According to DFT-r2SCAN, BaAg3In3 intermetallic (space group Pmmn) has a volume of the unit cell of 345.2 Å³ and a number of atoms in the cell of 14.